Crystal  Space group  Case  Method  κ_L,c(300 K) from DFT (r2SCAN) + phonon BTE [W m⁻¹ K⁻¹]
Th3P4  I-43d  temperature: 300  DFT-r2SCAN  4.46
W2SiS6  No. 164  temperature: 300  r²SCAN+rVV10  1.21
BeGeN2  No. 112  temperature: 300  DFT-r2SCAN  77.81
Pt2SnSiSe2  P21  temperature: 300  r²SCAN+rVV10  10.97